First-principles data

Formula & Symmetry & Theory & Remark & Result \\
\hline
Sb$_{2}$P$_{4}$O$_{13}$ & C2/c & r2SCAN+rVV10 & has imaginary modes & most imaginary phonon frequency -39 cm-1; highest phonon frequency 1302 cm-1; highest longitudinal phonon frequency at gamma 1298 cm-1 \\
Im-3m Cr(110) on I-42d ZnSnP2(110) & - & r2SCAN+rVV10 & this method failed a lab check: work of separation & work of separation 3.03 J/m² \\
Fm-3m Co(110) on R3m GeTe(11-20) & - & r2SCAN+rVV10 & - & shortest distance across 2.30 Å; interface dipole 0.101 eV \\
C$_{8}$H$_{6}$ClN$_{3}$O$_{2}$S$_{4}$ & P-1 & r2SCAN+rVV10 & - & energy above hull 363 meV/atom; cohesive energy 4.61 eV/atom; density 1.79 g/cm³ \\
Ba$_{2}$Rh$_{3}$ & Cmce & DFT (r2SCAN) & - & states at the Fermi level 0.58 per eV per atom \\
Sc$_{3}$Hf$_{6}$Ti$_{3}$AsTe$_{23}$ & P31m & revTPSS & - & density 7.01 g/cm³; states at Fermi level 0.25 per eV per atom \\
In(101) (I4/mmm) grown on MgTe(10-10) (P6$_{3}$mc) & - & r2SCAN+rVV10 & this method failed a lab check: work of separation & work of separation 0.468 J/m² \\
NbSSe & R3m & SCAN+rVV10 & - & volume 20.9 Å³/atom \\